DFT results

Q: What does r²SCAN+rVV10 with HSE06 band edges give for a tin vacancy in orthorhombic tin(II) selenide (space group Pnma, orthorhombic) (in the growth that favours it most)?
A: The midgap formation energy is 0.55 eV.

Q: What does r²SCAN shifted to the HSE06 gap give for AgF6IrMg (space group P-31c, trigonal)?
A: The direct absorption onset at α = 1 μm⁻¹ is 4.33 eV, the computed onset energy in excess of the band gap Eg is 0.28 eV, the direct absorption onset at α = 10 μm⁻¹ is 4.62 eV, the direct absorption coefficient at 589 nm is 0.00 per μm and the ideal solar cell efficiency for a 0.5 μm thick absorber with direct absorption only is 0.0 %.

Q: What does HSE06 hybrid DFT give for As4BeMgSi2 (space group I-4, tetragonal)?
A: The computed Eg is 1.80 eV.

Q: What does r2SCAN meta-GGA give for Sc2MgCo2 (space group P4/m)?
A: The average Bader volume per Sc atom is 11.9 Å^3, the average Bader volume per Mg atom is 8.7 Å^3 and the average Bader volume per Co atom is 27.2 Å^3.

Task: estimate the r²SCAN+rVV10 result for the NiSi2(111)–SnO monolayer interface.
Answer: work of separation without relaxation 0.699 J/m², interlayer spacing at the contact 2.374 angstrom, work function Φ of the contact 4.652 eV and vacuum-level shift ΔE_vac upon sheet adsorption -0.823 eV

Task: estimate the r2SCAN meta-GGA result for ordered SrSn0.5Ge1.5 (space group Pnma, orthorhombic).
Answer: ħω_p 1.98 eV, rms electron group velocity at EF 3.83 ×10⁵ m/s, figure of merit ρ0λ 53.8 ×10⁻¹⁶ Ω m², minimum plasma energy ħω_p 0.88 eV, maximum Drude plasma frequency 2.90 eV and ρλ along the most favorable axis 27.4 ×10⁻¹⁶ Ω m²

Q: What does r²SCAN+rVV10 give for Y5Bi4Te (space group Immm)?
A: The ħω_p is 3.01 eV, the rms electron group velocity at EF is 6.71 ×10⁵ m/s, the figure of merit ρ0λ is 37.6 ×10⁻¹⁶ Ω m², the minimum plasma energy ħω_p is 2.85 eV, the maximum Drude plasma frequency is 3.17 eV and the ρλ along the most favorable axis is 34.7 ×10⁻¹⁶ Ω m².

Task: estimate the r²SCAN with HSE06 band edges result for a tellurium vacancy in O12Sc6Te (space group R-3, rhombohedral) (remark: further charges may be stable).
Answer: (3+/4+) level relative to the valence band maximum 0.88 eV, (3+/4+) level's depth below the conduction band minimum 4.52 eV, (2+/3+) level relative to the valence band maximum 1.68 eV, (2+/3+) level's depth below the conduction band minimum 3.72 eV, (+/2+) level relative to the valence band maximum 1.77 eV and (+/2+) level's depth below the conduction band minimum 3.63 eV

Task: estimate the DFT-LDA result for CuHf2NZr (space group P4/mmm, tetragonal).
Answer: lowest optical phonon frequency at Γ (imaginary shown as negative) 85.29 cm-1

Q: What does r²SCAN+rVV10 give for Br3La9Sb16 (space group P63/m, hexagonal)?
A: The hole effective mass mh* in the (001) plane is 5.1 m_0 and the mh* (∥ c) is 0.40 m_0.

Q: What does DFT (PBEsol) give for Sr5Bi2OS (space group P4/mmm)?
A: The computed minimum direct band gap is 0.793 eV.

Task: estimate the a fit to the RPA's screening (on r²SCAN's bands) result for MgSc2O4 (space group Fd-3m).
Answer: screening wave vector 1.41 Å⁻¹

Task: estimate the r²SCAN+rVV10 result for amorphous B0.63N0.07H0.3 (1.746 g/cm3) (remark: a learned potential made the glass).
Answer: pressure (p) 2.2 GPa

Q: What does r2SCAN meta-GGA give for Cu5Ni (space group Amm2, orthorhombic)?
A: The volume-normalized absorption cross section of a small nanosphere in water (400–700 nm) is 19 μm²/μm³ and the volume-normalized absorption cross section of a small nanosphere in water (700–1350 nm) is 3.8 μm²/μm³.

Task: estimate the r²SCAN+U result for Ca3Fe3SbSi2O14 (space group P321).
Answer: atomic volume 12.6 Å3/atom

Task: estimate the r2SCAN meta-GGA result for MoSb4V (space group Cm, monoclinic).
Answer: elastic stiffness constant C44 86.0 GPa, elastic stiffness constant C55 69.0 GPa, elastic stiffness constant C66 61.0 GPa, elastic stiffness constant C15 10.7 GPa, elastic stiffness constant C25 9.9 GPa and elastic stiffness constant C35 -2.6 GPa

Q: What does r2SCAN meta-GGA give for Hf2Ta2C3 (space group C2/m) (remark: metallic, and in good metals electrons carry most of the heat)?
A: The Pugh's ratio B/G is 1.48, the longitudinal acoustic velocity is 5.71 km s⁻¹, the transverse speed of sound is 3.40 km s⁻¹, the average acoustic velocity is 3.77 km s⁻¹, the Debye temperature θD is 474 K and the minimum lattice contribution to the thermal conductivity is 1.2 W/mK.

Q: What does r²SCAN+rVV10 shifted to the HSE06 gap give for Bi2Cs3S6Y (space group C2/m, monoclinic)?
A: The computed onset energy in excess of the band gap Eg is 0.54 eV, the direct absorption onset at α = 10 μm⁻¹ is 3.33 eV, the direct absorption coefficient at 589 nm is 0.00 per μm and the ideal solar cell efficiency for a 0.5 μm thick absorber with direct absorption only is 2.8 %.

Q: What does r2SCAN meta-GGA give for BGa2Ni2Y (space group P4/mmm, tetragonal)?
A: The E_form is -0.52 eV/atom.

Q: What does r2SCAN meta-GGA give for amorphous Y2O3/TiO2/La2O3-doped SiO2 (7.1 mol% Y2O3, 6.6 mol% TiO2 and 2.7 mol% La2O3) (remark: a learned potential made the glass)?
A: The energy of formation is -3.079 eV/atom.

Q: What does r2SCAN meta-GGA give for In3N3Sc4V2 (space group C2/c, monoclinic)?
A: The electric field gradient Vzz at V is 2.08 ×10²¹ V/m², the (Vxx − Vyy)/Vzz at the V site is 0.45, the V quadrupolar coupling magnitude is 2.62 MHz and the highest NQR transition frequency for V is 0.549 MHz.

Task: estimate the r2SCAN meta-GGA result for ordered LaNi2In0.5Al0.5 (space group P-3m1, trigonal).
Answer: In 5s PDOS per atom integrated over occupied states 1.2, In 5s-band center vs. EF (occupied states) -6.50 eV, In 5p PDOS per atom integrated over occupied states 2.4, In 5p-band center vs. EF (occupied states) -2.77 eV, Al 3p PDOS per atom integrated over occupied states 2.3 and Al 3p-band center vs. EF (occupied states) -2.65 eV

Task: estimate the r2SCAN meta-GGA result for corundum iridium sesquioxide.
Answer: E_form -0.49 eV/atom

Q: What does r2SCAN meta-GGA give for InPdSm (space group P-62m, hexagonal)?
A: The ħω_ph at 50% of cumulative ρ(77 K) is 10 meV.